r2SCAN+U run on Ca3MgFe2(CO3)6 [P-1], at 300 K finished: lattice thermal conductivity = 3.8 W/(m K), isotopically pure lattice thermal conductivity = 3.9 W/(m K), lattice thermal conductivity in 100 nm grains = 3.2 W/(m K), lattice thermal diffusivity = 1.6 mm²/s, isochoric heat capacity = 2.40 MJ/(m³ K), heat capacity weighted anharmonic linewidth percent of frequency = 2.3
HSE06 run on FrInSe [Cmcm] finished: computed band gap with spin-orbit coupling = 0.00 eV
r2SCAN run on CsH2PO3 [P2_1/c] finished: computed band gap = 6.89 eV
r2SCAN run on KBiF6 (potassium bismuth fluoride) [P4_2/mcm] finished: field gradient Vzz (K) = 0.61 ×10²¹ V/m², field gradient's asymmetry (K) = 0.00, quadrupole coupling size (K) = 0.886 MHz, highest NQR line (K) = 0.443 MHz, field gradient Vzz (Bi) = -4.59 ×10²¹ V/m², field gradient's asymmetry (Bi) = 0.04
HSE06 with spin–orbit coupling run on Ga3PTe3 [Cm], electrons as charge carriers finished: Seebeck coefficient at 600 K (doping 1e+18 per cm³) = -368 μV/K, Seebeck coefficient at 600 K (doping 1e+19 per cm³) = -275 μV/K, Seebeck coefficient at 600 K (doping 1e+20 per cm³) = -144 μV/K
r2SCAN run on Ca3UO6 (calcium uranium oxide) [R-3] finished: field gradient Vzz (Ca) = -2.39 ×10²¹ V/m², field gradient's asymmetry (Ca) = 0.31, quadrupole coupling size (Ca) = 2.36 MHz, highest NQR line (Ca) = 0.501 MHz
r2SCAN+rVV10 run on C2H10F10N2Np2 [C2/c] finished: other spins edge below the valence band top = 2.63 eV, other spins edge above the conduction band bottom = 0.95 eV
r2SCAN run on MgNi3Si2 (magnesium nickel silicide) [P6_3/mmc] finished: plasma frequency = 5.55 eV, rms Fermi velocity = 5.90 ×10⁵ m/s, resistivity times mean free path = 10.5 ×10⁻¹⁶ Ω m², lowest plasma frequency = 4.33 eV, highest plasma frequency = 6.06 eV, resistivity times mean free path along best axis = 9.26 ×10⁻¹⁶ Ω m²
r2SCAN run on Sc-Ir-Ga compound ScIr2Ga [Fm-3m] finished: volume = 15.0 Å³ per atom
r2SCAN run on Ca-La-In compound Ca5LaIn6 [Cmmm] finished: energy of formation = -0.59 eV per atom
HSE06 run on Sn2GeF8 [C2/m] finished: electronic permittivity = 2.65, refractive index = 1.63, birefringence = 0.037, reflectance below the gap = 0.057, electronic polarisability = 14.6 Å³ per formula unit
mBEEF run on Ti3AlB (titanium aluminum boride) [Pm-3m] finished: computed band gap = 0.00 eV
r2SCAN run on Bi2Cu2O2SeS [P4mm], neutral Cu vacancy, Cu-rich finished: defect formation energy = 0.17 eV
r2SCAN+rVV10 shifted to the HSE06 gap run on C24H12Cl4O8S8 [C2/m] finished: computed onset above band gap = 0.07 eV, efficiency of an ideal solar cell 0.5 μm thick by direct absorption = 21.1 %
r2SCAN run on DyFe2Ge2 (dysprosium iron germanide) [I4/mmm], (0 0 1) surface, Ge termination above 2 Fe finished: work function = 4.59 eV
r2SCAN run on Sr-Mo-Al compound Sr3Mo2Al3 [Cmcm] finished: volume = 30.6 Å³ per atom
r2SCAN with HSE06's shift run on a-Ge18Se10Te72 (remark: a learned potential made the glass) finished: refractive index at 1550 nm = 4.146
r2SCAN run on Ba-Ca-Ag compound Ba3Ca2Ag4 [C2/m] finished: resistivity times mean free path along worst axis = 52.4 ×10⁻¹⁶ Ω m², spin polarisation of current = -3 %
r2SCAN run on Co-Ga compound Co4Ga [I4/m] finished: elastic constant (C11) = 257 GPa, elastic constant (C12) = 130 GPa, elastic constant (C13) = 162 GPa, elastic constant (C33) = 242 GPa, elastic constant (C44) = 124 GPa, elastic constant (C66) = 99.4 GPa
DD-RSH-CAM run on LuY3O6 [C2], O vacancy, site 4c at 0.14 0.38 0.26 finished: transition level above valence band (+2/+1) = 3.96 eV, transition level below conduction band (+2/+1) = 3.06 eV, transition level above valence band (+1/0) = 5.11 eV, transition level below conduction band (+1/0) = 1.91 eV, transition level above valence band (0/-1) = 6.49 eV, transition level below conduction band (0/-1) = 0.54 eV
LDA run on Ta-W compound Ta4W [I4/m], (1 0 0) surface, 3.6 Å thick film finished: work function = 3.93 eV
r2SCAN run on Fe-Ni compound Fe2Ni [Cmcm] finished: interband ε2 (0.5 eV) = 53, interband ε2 (0.75 eV) = 30, interband ε2 (1 eV) = 19, interband ε2 (1.25 eV) = 18, interband ε2 (1.5 eV) = 19, interband ε2 (2 eV) = 19
r2SCAN run on Y5NbN6 (yttrium niobium nitride) [C2/m] finished: elastic constant (C11) = 374 GPa, elastic constant (C12) = 95.8 GPa, elastic constant (C13) = 99.8 GPa, elastic constant (C22) = 375 GPa, elastic constant (C23) = 100 GPa, elastic constant (C33) = 372 GPa
r2SCAN with spin–orbit coupling run on Cs2TlScF6 (cesium thallium scandium fluoride) [Fm-3m] finished: valence spin splitting = 0.00 meV, valence spin splitting coefficient α = 0.00 eV Å, conduction spin splitting = 0.00 meV, conduction spin splitting coefficient α = 0.00 eV Å
r2SCAN+rVV10 run on C12H8CuN8NiO4 [C2/c] finished: nearest neighbours (C–H) = 1.08 Å, nearest neighbours (N–N) = 1.15 Å, nearest neighbours (C–O) = 1.26 Å, nearest neighbours (C–N) = 1.34 Å, nearest neighbours (C–C) = 1.38 Å, nearest neighbours (Cu–O) = 1.95 Å
r2SCAN+U run on CoIrAsO6 [P-31c] finished: magnetisation = 0.12 T, spin polarisation at Fermi level = 100 %
PET-OMAD-S (machine-learned potential) run on BaAl2ZrO6 [P4/mmm], at 5 GPa finished: volume = 10.2 Å³ per atom
PBEsol run on TiPtSi [P-62m] finished: bulk modulus = 205 GPa
r2SCAN+rVV10 run on Bi5CuS8 (bismuth copper sulfide) [C2], neutral V_S center finished: change of the net moment by a vacancy = 0.00 μB
r2SCAN with spin–orbit coupling run on Al2SiTe [I-42d] finished: valence split off energy = 0.35 eV, valence spin splitting = 0.00 meV, conduction spin splitting = 0.00 meV
r2SCAN+rVV10 shifted to the HSE06 gap run on C6H6ClCuNO3 [P-1] finished: refractive index at 589 nm (at 16° from a) = 1.61, refractive index at 589 nm (at 58° from b) = 1.87, refractive index at 589 nm (at 29° from c) = 1.90
r2SCAN run on V-Fe-In compound V6FeIn [Pm-3] finished: colour CIELAB (L*) = 83, colour CIELAB (a*) = 1, colour CIELAB (b*) = 3, colour CIELAB (C*) = 3